Simulation summary

formula & space group & system & functional & remark & result & experimental value \\
\hline
ordered Hf$_{0.75}$Ti$_{0.25}$N & R-3m, No. 166 & - & GGA-PBEsol & - & density of states within about 0.2 eV of the Fermi level 0.308 states/eV per atom & - \\
palladium monosilicide & Pmmn, No. 59 & - & r2SCAN meta-GGA & - & density of states within about 0.2 eV of the Fermi level 0.227 states/eV per atom; mean Fermi velocity 7.703 10⁵ m/s; shear modulus (Hill average) 59.31 GPa; Young's modulus (Hill average) 158.9 GPa; Poisson's ratio (Hill average) 0.340; longitudinal speed of sound in a polycrystal 5.576 km/s & - \\
B2 RuGa & - & - & r2SCAN meta-GGA & - & density of states within about 0.2 eV of the Fermi level 0.844 states/eV per atom; mean Fermi velocity 5.028 10⁵ m/s & - \\
L10 titanium aluminide & - & - & vdW-DF & - & density of states within about 0.2 eV of the Fermi level 0.901 states/eV per atom; mean Fermi velocity 3.657 10⁵ m/s & - \\
WNi & R-3m, No. 166 & - & GGA-PBE & - & density of states within about 0.2 eV of the Fermi level 1.086 states/eV per atom; mean Fermi velocity 4.272 10⁵ m/s & - \\
TiS2 & - & sheet, two layers, parallel, S over Ti & vdW-DF-cx & doubtful & density of states within about 0.2 eV of the Fermi level 0.136 states/eV per atom & - \\
Cu3Bi2 & P-3m1 & - & GGA-PBE & - & density of states within about 0.2 eV of the Fermi level 0.424 states/eV per atom & - \\
NaNiSe$_2$(001) surface & C2/c, No. 15 & film 4.9 angstroms in thickness & GGA-PBE & - & density of states within about 0.2 eV of the Fermi level 0.714 states/eV per atom & - \\
Al3Co & - & (111) film, about 11 Å thick, with Ag for the outermost Al & DFT-LDA & - & density of states within about 0.2 eV of the Fermi level 0.468 states/eV per atom & - \\
δ-WN & P-6m2 & on the lattice of WC & DFT-LDA & - & density of states within about 0.2 eV of the Fermi level 0.493 states/eV per atom; mean Fermi velocity 7.126 10⁵ m/s & - \\
alpha-Zr & P63/mmc & - & GGA-PBEsol & - & density of states within about 0.2 eV of the Fermi level 1.021 states/eV per atom; mean Fermi velocity 3.343 10⁵ m/s; shear modulus (Hill average) 31.60 GPa; Young's modulus (Hill average) 85.67 GPa; elastic constant C11 144.8 GPa; elastic constant C12 70.34 GPa & shear modulus 35 GPa (hcp), Young's modulus 94.5 GPa (hexagonal, 298 K), C11 144 GPa (hexagonal, single crystal, 298 K), C12 73.04 GPa (α (hcp), single crystal, 298 K, adiabatic) \\
body-centered cubic potassium & - & +2% [110] uniaxial strain, lateral dimensions fixed & r2SCAN meta-GGA & - & density of states within about 0.2 eV of the Fermi level 0.711 states/eV per atom; mean Fermi velocity 8.940 10⁵ m/s; Drude plasma energy (mean over directions) 4.205 eV; resistivity times mean free path, ρλ (mean over directions) 23.27 10⁻¹⁶ Ω m²; energy relative to the unstrained cell 0.507 meV/atom; uniaxial stress, positive in tension 0.109 GPa & unstrained K (bcc, Im-3m): plasma energy 3.72 eV (optical) \\